[r²SCAN] trigonal Zn₂Cu₂Ca₃As₄ (space group P3̄m1), at T = 300 K: frequency below which heat is carried (50%) = 55 cm-1, frequency below which heat is carried (90%) = 119 cm-1